{"formula": "YTiB4", "sg": "Immm", "xc": "SevenNet-0 (machine-learned potential)", "softest optical mode frequency at q = 0 (negative if unstable) [cm⁻¹]": 186.2}
{"formula": "Na4MgN", "sg": "P4/nmm", "xc": "r2SCAN", "E_form [eV per atom]": -0.16}
{"formula": "Ca5Ni6Ge6", "sg": "Im-3m", "xc": "r2SCAN", "reflectance (λ = 450 nm) [%]": 40, "reflectance (λ = 550 nm) [%]": 54, "reflectance (λ = 633 nm) [%]": 49, "reflectance (λ = 650 nm) [%]": 47}
{"formula": "LiFeHf2O6", "sg": "R3", "case": "on the lattice of LiFeTi2O6", "xc": "HSE06", "maximum local spin moment [μB]": 4.124}